Simulation summary

Formula  Symmetry  Functional  Onset of the high-absorption region (α ≥ 10/μm) [eV]  Reflectivity at 589 nm [%]  Index of refraction at 589 nm  Extinction coefficient k at 589 nm  Index of refraction at 193 nm  Extinction coefficient k at 193 nm
Bi₂TeO₆  Cmce  GGA-PBEsol  2.599  22.80  2.827  0.059  2.569  1.415